Computed values

| Formula | Symmetry | Theory | Magnetic moment per formula unit [μB] |
|---|---|---|---|
| HfTi5N5 | C2/m | r²SCAN | 0.00 |
| orthorhombic indium(II) sulfide | Pnnm | r2SCAN+rVV10 | 0.00 |
| K$_{2}$UTiTe$_{4}$ | P2/m | r2SCAN+rVV10 | 4.0 |
| KCd$_{2}$AlS$_{4}$ | I-42m | r2SCAN+rVV10 | 0.00 |